* monoclinic Cu<sub>2</sub>Br<sub>3</sub> [Cc, No. 9]: r2SCAN+rVV10 nearest-neighbour Cu–Br distance 2.34 Å
* CrB-type VB [Cmcm]: r2SCAN meta-GGA reflectance at a wavelength of 450 nm 47 %, reflectance at a wavelength of 550 nm 47 %, reflectance at a wavelength of 633 nm 54 %, reflectance at a wavelength of 650 nm 55 %
* cubic AcInF<sub>6</sub> [Fm-3m, No. 225]: r2SCAN meta-GGA mean In Bader volume 11.2 Å^3, mean Ac Bader volume 23.5 Å^3, mean F Bader volume 18.1 Å^3
* monoclinic Ti<sub>2</sub>NiSi<sub>2</sub> [C2/m, No. 12]: r2SCAN meta-GGA single-crystal elastic constant C44 102 GPa, single-crystal elastic constant C55 102 GPa, single-crystal elastic constant C66 101 GPa, single-crystal elastic constant C15 13.5 GPa, single-crystal elastic constant C25 6.0 GPa, single-crystal elastic constant C35 -1.3 GPa
* orthorhombic Y<sub>2</sub>Ru<sub>2</sub>In(101) [Immm, No. 71], In-terminated, with Y beneath and, on the other side, Y-terminated, with 2 Ru beneath: r2SCAN meta-GGA mean surface excess energy per unit area 1.55 J m-2, azimuthally averaged mean surface stress (tensile > 0) 2.2 N/m
* triclinic NbSeO<sub>5</sub> [P1, No. 1]: r2SCAN+rVV10 4d-projected electron count per Nb site in the occupied bands 2.6, Nb 4d-band center vs. VBM (occupied states) -3.36 eV, 4p-projected electron count per Se site in the occupied bands 1.7, Se 4p-band center vs. VBM (occupied states) -5.55 eV, 2p-projected electron count per O site in the occupied bands 4.8, O 2p-band center vs. VBM (occupied states) -2.59 eV
* orthorhombic CuP<sub>2</sub>Se [Pbca, No. 61], Cl incorporated on the Se sublattice, growth conditions most conducive to defect formation: r2SCAN+rVV10 with HSE06 band edges (remark: further charges may be stable) formation energy at the VBM for charge state -1 1.51 eV
* hexagonal Sc<sub>6</sub>MnAl<sub>2</sub> [P-62m, No. 189]: r2SCAN meta-GGA Sc 3d partial density of states at the Fermi level per eV per Sc atom 1.03, Mn 3d partial density of states at the Fermi level per eV per Mn atom 0.62, Al 3p partial density of states at the Fermi level per eV per Al atom 0.32